{"formula": "hexagonal La2O3", "sg": "P-3m1", "xc": "PET-OMat-S (machine-learned potential)", "cell volume (5 atoms) [Å³]": 82.94}
{"formula": "monoclinic Zr4Ni4Si3Ge", "sg": "No. 6", "xc": "PBEsol", "unit cell volume (12 atoms) [Å³]": 176.9}
{"formula": "NiAs-type ScTe", "sg": "P63/mmc", "xc": "PBEsol", "conventional cell volume [Å³]": 98.45, "number of atoms in the cell": 4, "volume per atom [Å³]": 24.61}
{"formula": "Sr2ZrNbO6", "sg": "P4/mmm", "xc": "PBE", "unit cell volume [Å³]": 141.3, "number of formula units Z": 1}
{"formula": "KH4WNS4", "sg": "I-4", "xc": "r2SCAN+D3(BJ)", "volume of the unit cell [Å³]": 428.5, "number of atoms in the cell": 22}
{"formula": "Sc2Pt2Zn15", "sg": "R-3m", "xc": "r²SCAN", "volume of the conventional unit cell (hexagonal axes, 57 atoms) [Å³]": 855.0}
{"formula": "orthorhombic YCuTi2O6", "sg": "No. 31", "xc": "PW91", "unit-cell volume [Å³]": 228.3, "number of formula units Z": 2}
{"formula": "rhombohedral Nb6Re", "sg": "No. 148", "xc": "GFN1-xTB (tight binding)", "cell volume (hexagonal axes) [Å³]": 381.2, "number of atoms in the cell": 21}
{"formula": "NbSe2Cl2", "sg": "P-1", "xc": "PBE", "unit cell volume (Z = 2) [Å³]": 278.5}
{"formula": "monoclinic Ag5PdTe6", "sg": "No. 12", "xc": "r2SCAN+rVV10", "unit-cell volume [Å³]": 576.7, "number of formula units Z": 2, "volume per atom [Å³]": 24.03}
{"formula": "HfGa2", "sg": "I41/amd", "xc": "PET-OMAD-S (machine-learned potential)", "unit cell volume (24 atoms) [Å³]": 406.7, "volume per atom [Å³]": 16.95}
{"formula": "RuReO4", "sg": "I41md", "xc": "PBEsol", "unit cell volume [Å³]": 252.7, "number of atoms in the cell": 24}
{"formula": "CsDyZnTe3", "sg": "Cmcm", "xc": "vdW-DF3-opt2", "cell volume V [Å³]": 840.7, "number of formula units Z": 4, "volume per atom [Å³]": 35.03}
{"formula": "trigonal Na2TiF6", "sg": "No. 162", "xc": "r²SCAN", "cell volume V (9 atoms) [Å³]": 114.6}
{"formula": "cubic Zn3As2", "sg": "No. 224", "xc": "PBEsol", "cell volume [Å³]": 198.8, "number of atoms in the cell": 10}
{"formula": "orthorhombic ReCo", "sg": "No. 51", "xc": "r²SCAN", "cell volume V (Z = 2) [Å³]": 49.56}
{"formula": "rhombohedral LuCu2Al", "sg": "No. 166", "xc": "r²SCAN", "unit cell volume (hexagonal axes) [Å³]": 569.9, "number of formula units Z": 9}
{"formula": "orthorhombic W2Mo2Ru3Pt", "sg": "No. 35", "xc": "PET-OMat-S (machine-learned potential)", "unit cell volume (Z = 2) [Å³]": 240.3}
{"formula": "monoclinic YScGa4N6", "sg": "No. 8", "xc": "PBEsol", "volume of the unit cell [Å³]": 304.1, "number of atoms in the cell": 24, "volume per atom [Å³]": 12.67}
{"formula": "Au2AgSn4", "sg": "R-3m", "xc": "PBEsol", "cell volume (hexagonal axes) [Å³]": 493.2, "number of formula units Z": 3}
{"formula": "Cu3Cr4Te8", "sg": "Imm2", "xc": "r²SCAN", "unit-cell volume (30 atoms) [Å³]": 729.3}
{"formula": "thortveitite-type In2Si2O7", "xc": "SevenNet-l3i5+D3(BJ) (machine-learned potential)", "cell volume (22 atoms) [Å³]": 268.6}
{"formula": "monoclinic Sr4Al6O11Te", "sg": "No. 8", "xc": "r²SCAN", "conventional cell volume [Å³]": 810.9, "number of atoms in the cell": 44}
{"formula": "cubic K3Sb", "sg": "Fm-3m", "xc": "SCAN", "cell volume V [Å³]": 600.6, "number of atoms in the cell": 16}